monoclinic InAl₂As₃ (space group Cc), at 600 K by r2SCAN+rVV10 → lattice thermal conductivity (a) 9.6 W/(m K), lattice thermal conductivity (b) 8.1 W/(m K), lattice thermal conductivity (c) 8.9 W/(m K)
tetragonal BaNb₄O₆ (space group P4/mmm), at 600 K by r²SCAN (remark: metallic, and in good metals electrons carry most of the heat; by r2SCAN, their part is 29 W/(m K) at 300 K; the lattice part leaves out scattering by electrons, so may be too high) → lattice thermal conductivity 5.3 W/(m K), isotopically pure lattice thermal conductivity 5.3 W/(m K), lattice thermal conductivity in 100 nm grains 4.4 W/(m K), lattice thermal diffusivity 1.8 mm²/s, isochoric heat capacity 2.97 MJ/(m³ K), heat capacity weighted anharmonic linewidth percent of frequency 2.0
Ti3Rh5 (space group Pbam), at 300 K by r²SCAN (remark: metallic, and in good metals electrons carry most of the heat; the lattice part leaves out scattering by electrons, so may be too high) → lattice thermal conductivity (a) 5.3 W/(m K), lattice thermal conductivity (b) 3.6 W/(m K), lattice thermal conductivity (c) 4.1 W/(m K)
tetragonal NdHO (neodymium oxyhydride) (space group P4/nmm), at 300 K by r²SCAN → lattice thermal conductivity 14 W/(m K), isotopically pure lattice thermal conductivity 15 W/(m K), lattice thermal conductivity in 100 nm grains 6.7 W/(m K), lattice thermal diffusivity 7.6 mm²/s, isochoric heat capacity 1.89 MJ/(m³ K), heat capacity weighted anharmonic linewidth percent of frequency 1.7
rhombohedral Ba₄Mn₃TiO₁₂ (space group R3̄m), at 600 K by r2SCAN+U → lattice thermal conductivity 2.9 W/(m K), isotopically pure lattice thermal conductivity 2.9 W/(m K), lattice thermal conductivity in 100 nm grains 2.4 W/(m K), lattice thermal diffusivity 0.96 mm²/s, isochoric heat capacity 3.01 MJ/(m³ K), heat capacity weighted anharmonic linewidth percent of frequency 4.3
orthorhombic MgZnS₂ (space group Pna2₁), at 300 K by r²SCAN → lattice thermal conductivity 13 W/(m K), isotopically pure lattice thermal conductivity 13 W/(m K), lattice thermal conductivity in 100 nm grains 5.5 W/(m K), lattice thermal diffusivity 7.3 mm²/s, isochoric heat capacity 1.75 MJ/(m³ K), heat capacity weighted anharmonic linewidth percent of frequency 1.0
V2O3F (space group Cmcm), at 300 K by r2SCAN+U → lattice thermal conductivity (a) 20 W/(m K), lattice thermal conductivity (b) 15 W/(m K), lattice thermal conductivity (c) 27 W/(m K)
orthorhombic CuCo₃Sn₂S₈ (space group Imm2), at 600 K by r²SCAN (remark: metallic, and in good metals electrons carry most of the heat; the lattice part leaves out scattering by electrons, so may be too high) → lattice thermal conductivity 3.4 W/(m K), isotopically pure lattice thermal conductivity 3.4 W/(m K), lattice thermal conductivity in 100 nm grains 2.1 W/(m K), lattice thermal diffusivity 1.5 mm²/s, isochoric heat capacity 2.26 MJ/(m³ K), heat capacity weighted anharmonic linewidth percent of frequency 3.2
Zn3As2O6 (space group Pbam), at 300 K by r²SCAN → lattice thermal conductivity (a) 2.1 W/(m K), lattice thermal conductivity (b) 1.9 W/(m K), lattice thermal conductivity (c) 2.1 W/(m K)
rhombohedral Cu₃Cr₈SnS₁₆ (space group R3m), at 300 K by r²SCAN (remark: metallic, and in good metals electrons carry most of the heat; the lattice part leaves out scattering by electrons, so may be too high) → lattice thermal conductivity (a) 11 W/(m K), lattice thermal conductivity (b) 11 W/(m K), lattice thermal conductivity (c) 12 W/(m K)
AgZn2MnSe4 (space group I-42m), at 300 K by r²SCAN (remark: metallic, and in good metals electrons carry most of the heat; the lattice part leaves out scattering by electrons, so may be too high) → lattice thermal conductivity (a) 2.9 W/(m K), lattice thermal conductivity (b) 2.9 W/(m K), lattice thermal conductivity (c) 2.9 W/(m K)
SrFe3(P2O7)2 (space group P21/c), at 300 K by r2SCAN+U → lattice thermal conductivity (a) 3.1 W/(m K), lattice thermal conductivity (b) 2.6 W/(m K), lattice thermal conductivity (c) 3.1 W/(m K)
tetragonal MgGaAlO₄ (space group P4₁22), at 300 K by r²SCAN → lattice thermal conductivity 27 W/(m K), isotopically pure lattice thermal conductivity 28 W/(m K), lattice thermal conductivity in 100 nm grains 10 W/(m K), lattice thermal diffusivity 9.2 mm²/s, isochoric heat capacity 2.97 MJ/(m³ K), heat capacity weighted anharmonic linewidth percent of frequency 0.86
monoclinic CoMn₅O₁₂ (space group C2/m), at 300 K by r2SCAN+U+rVV10 → lattice thermal conductivity 99 W/(m K), isotopically pure lattice thermal conductivity 99 W/(m K), lattice thermal conductivity in 100 nm grains 50 W/(m K), lattice thermal diffusivity 36 mm²/s, isochoric heat capacity 2.72 MJ/(m³ K), heat capacity weighted anharmonic linewidth percent of frequency 0.33
monoclinic K₃Tb(PO₄)₂ (space group P2₁/m), at 600 K by r²SCAN → lattice thermal conductivity (a) 0.73 W/(m K), lattice thermal conductivity (b) 1.0 W/(m K), lattice thermal conductivity (c) 0.93 W/(m K)
tetragonal BaSeS₂ (space group P4̄2₁m), at 300 K by r2SCAN+rVV10 → lattice thermal conductivity 2.2 W/(m K), isotopically pure lattice thermal conductivity 2.2 W/(m K), lattice thermal conductivity in 100 nm grains 1.4 W/(m K), lattice thermal diffusivity 1.4 mm²/s, isochoric heat capacity 1.52 MJ/(m³ K), heat capacity weighted anharmonic linewidth percent of frequency 2.6
rutile-type manganese(II) fluoride, at 300 K by r2SCAN+U → lattice thermal conductivity 7.2 W/(m K), isotopically pure lattice thermal conductivity 7.2 W/(m K), lattice thermal conductivity in 100 nm grains 5.9 W/(m K), lattice thermal diffusivity 2.6 mm²/s, isochoric heat capacity 2.76 MJ/(m³ K), heat capacity weighted anharmonic linewidth percent of frequency 3.3 [observed: thermal conductivity = 7.7 W/(m K) (single crystal, along a, 300 K)]
wurtzite GaAs (space group P63mc), at 600 K by r²SCAN → lattice thermal conductivity 17 W/(m K), isotopically pure lattice thermal conductivity 17 W/(m K), lattice thermal conductivity in 100 nm grains 8.9 W/(m K), lattice thermal diffusivity 9.3 mm²/s, isochoric heat capacity 1.79 MJ/(m³ K), heat capacity weighted anharmonic linewidth percent of frequency 1.2
tetragonal Be₂SnGeAs₄ (space group I4̄), at 300 K by r²SCAN → lattice thermal conductivity 30 W/(m K), isotopically pure lattice thermal conductivity 32 W/(m K), lattice thermal conductivity in 100 nm grains 9.7 W/(m K), lattice thermal diffusivity 18 mm²/s, isochoric heat capacity 1.71 MJ/(m³ K), heat capacity weighted anharmonic linewidth percent of frequency 0.31
Cu2ZnSiTe2S2 (space group Fmm2), at 600 K by r²SCAN → lattice thermal conductivity (a) 2.2 W/(m K), lattice thermal conductivity (b) 2.4 W/(m K), lattice thermal conductivity (c) 1.9 W/(m K)
monoclinic PdAuTeO₆ (space group C2/c), at 300 K by r²SCAN → lattice thermal conductivity 11 W/(m K), isotopically pure lattice thermal conductivity 11 W/(m K), lattice thermal conductivity in 100 nm grains 6.6 W/(m K), lattice thermal diffusivity 4.5 mm²/s, isochoric heat capacity 2.50 MJ/(m³ K), heat capacity weighted anharmonic linewidth percent of frequency 0.84
monoclinic Ni₃VO₄(AsO₄) (space group C2/m), at 300 K by r2SCAN+U → lattice thermal conductivity 13 W/(m K), isotopically pure lattice thermal conductivity 13 W/(m K), lattice thermal conductivity in 100 nm grains 6.9 W/(m K), lattice thermal diffusivity 4.5 mm²/s, isochoric heat capacity 2.87 MJ/(m³ K), heat capacity weighted anharmonic linewidth percent of frequency 1.4
KCrSnS4 (space group Pm), at 600 K by r²SCAN → lattice thermal conductivity (a) 2.0 W/(m K), lattice thermal conductivity (b) 2.5 W/(m K), lattice thermal conductivity (c) 0.61 W/(m K)
Ca₃Mn₂Ge₃O₁₂ garnet (space group I4₁/a), at 600 K by r2SCAN+U → lattice thermal conductivity (a) 2.2 W/(m K), lattice thermal conductivity (b) 2.2 W/(m K), lattice thermal conductivity (c) 1.9 W/(m K)